Simulation summary

a photodiode's simulation (drift-diffusion, with HSE06's gap and AMSET on r²SCAN's bands) gives sodium zinc orthosilicate (Na$_2$ZnSiO$_4$) (space group Pc) a bandwidth-efficiency product of 0.00 GHz.